Simulation summary

Compound	Symmetry	Theory	Remark	Pugh's ratio B/G	Longitudinal sound velocity v_L [km/s]	Shear-wave speed c_s [km/s]	Average sound velocity [km/s]	T_Debye [K]	Lower limit of lattice thermal conductivity [W/mK]
Gd3WB7	Cmcm, #63	DFT (r2SCAN)	metallic, and in good metals electrons carry most of the heat	1.18	6.30	3.97	4.37	565	1.5
ScCo6Si6	P6/mmm	DFT (r2SCAN)	metallic, and in good metals electrons carry most of the heat	1.47	8.08	4.83	5.34	701	1.9
La5GaTe8	I-4, #82	r²SCAN+rVV10	-	1.98	3.58	1.97	2.19	205	0.41
Ce2W3O12	C2/c, #15	r²SCAN+U	-	2.07	4.00	2.17	2.42	293	0.77